Simulation summary

Si1 W1 (space group Pm-3m)
functional: GGA-PBEsol
unit cell volume: 27.82 Å³
number of formula units Z: 1
volume per atom: 13.91 Å³

Mg1 O3 Sn1 (space group I4/mcm)
functional: GGA-PBE
unit cell volume: 244.3 Å³
number of formula units Z: 4
volume per atom: 12.22 Å³

C1 Si1 (space group P6_3mc)
functional: GFN1-xTB (tight binding)
unit cell volume (32 atoms): 361.3 Å³

Al5 Ru3 (space group P2/m)
functional: PET-MAD-S 1.6 (machine-learned potential)
unit cell volume: 122.8 Å³
number of formula units Z: 1
volume per atom: 15.35 Å³

zero-dimensional perovskite Cs4PbBr6 (space group R-3c)
functional: r2SCAN+D3
unit cell volume (hexagonal axes): 2806 Å³
number of atoms in the cell: 66
volume per atom: 42.52 Å³

Ti3NiZn2 (space group P-3m1)
functional: r2SCAN+rVV10
unit cell volume: 87.42 Å³
number of formula units Z: 1

K2BaSrI6 (space group R3)
functional: r2SCAN meta-GGA
unit cell volume (hexagonal axes, 30 atoms): 1519 Å³

Si6 Ta2 Zr1 (space group C222)
functional: GGA-PBEsol
unit cell volume (Z = 2): 269.8 Å³
volume per atom: 14.99 Å³

B4 Cu1 O10 Tm2 (space group P2_1/c)
functional: r2SCAN+U
unit cell volume (34 atoms): 300.2 Å³

Li8SO3 (space group Pm-3m)
functional: GGA-PBEsol
unit cell volume (12 atoms): 116.8 Å³

Pd5PtGe3 (space group Amm2)
functional: MACE-MPA-0 (machine-learned potential)
unit cell volume (18 atoms): 280.2 Å³
volume per atom: 15.57 Å³

O1 Ti3 (space group R32)
functional: PET-MAD-S 1.6 (machine-learned potential)
unit cell volume (hexagonal axes): 651.7 Å³
number of formula units Z: 12

BaCu2Si2N (space group Fmmm)
functional: DFT-LDA
unit cell volume (Z = 4): 381.5 Å³
volume per atom: 15.90 Å³

Al1 Ga3 In1 P5 (space group R3m)
functional: optPBE-vdW
unit cell volume (hexagonal axes): 664.7 Å³
number of formula units Z: 3
volume per atom: 22.16 Å³

Ba1 Co9 P5 (space group P6_3/mmc)
functional: GGA-PBE
unit cell volume (Z = 2): 387.6 Å³

Al1 O4 P1 (space group P2_1)
functional: GGA-PBE
unit cell volume (12 atoms): 194.1 Å³

Ni2MnIn (space group Fm-3m)
functional: GGA-PBE
unit cell volume (16 atoms): 222.5 Å³

Cd1 Hg1 S4 Zn2 (space group C2)
functional: HSE06 hybrid DFT
unit cell volume: 362.4 Å³
number of atoms in the cell: 16

Dy1 Ga1 I6 Tl2 (space group R3)
functional: r2SCAN+rVV10
unit cell volume (hexagonal axes, Z = 3): 1269 Å³

Ag1 Lu1 O1 S1 (space group Cmme)
functional: r2SCAN meta-GGA
unit cell volume (16 atoms): 273.1 Å³

Cr1 Hf1 N1 Se2 (space group P3)
functional: r2SCAN+rVV10
unit cell volume: 1047 Å³
number of atoms in the cell: 60

B2 Ru2 Ti7 (space group Cmmm)
functional: r2SCAN meta-GGA
unit cell volume (Z = 2): 302.7 Å³

As2 La6 Se3 Si1 (space group C2/m)
functional: r2SCAN+rVV10
unit cell volume (24 atoms): 697.2 Å³
volume per atom: 29.05 Å³

Ba3SrPt3 (space group R-3)
functional: r2SCAN+SOC
unit cell volume (hexagonal axes): 1431 Å³
number of atoms in the cell: 42

Ba1 Li4 Sb2 (space group R-3m)
functional: SevenNet-0+D3(BJ) (machine-learned potential)
unit cell volume (hexagonal axes): 487.0 Å³
number of atoms in the cell: 21

Ti4NiAg (space group Cmmm)
functional: r2SCAN+rVV10
unit cell volume: 188.0 Å³
number of atoms in the cell: 12
volume per atom: 15.67 Å³

Hg1 Se3 Zn2 (space group Cc)
functional: BEEF-vdW
unit cell volume: 633.2 Å³
number of atoms in the cell: 24

Hg3 S2 Se1 (space group P6_3mc)
functional: r2SCAN meta-GGA
unit cell volume: 326.5 Å³
number of atoms in the cell: 12

In1 N3 Sc2 (space group C2/m)
functional: GGA-PBEsol
unit cell volume: 280.1 Å³
number of formula units Z: 4
volume per atom: 11.67 Å³

Hf2 Mg1 Zr1 (space group P4mm)
functional: PET-MAD-S 1.6 (machine-learned potential)
unit cell volume (4 atoms): 90.05 Å³

Ta2SiGe (space group Pmc21)
functional: PET-OMat-S (machine-learned potential)
unit cell volume: 129.1 Å³
number of atoms in the cell: 8
volume per atom: 16.14 Å³

antiperovskite Ca3SnO (space group Pm-3m)
functional: r2SCAN+rVV10
unit cell volume (5 atoms): 110.5 Å³
volume per atom: 22.10 Å³